Simulation summary

Within r²SCAN, Na₂TeO₃ (space group Cc) is found to have a unit cell volume (24 atoms) of 357.1 Å³.

RuAl (space group Pm) was studied in LDA, where its volume of the unit cell equals 107.0 Å³ and its number of atoms in the cell equals 8.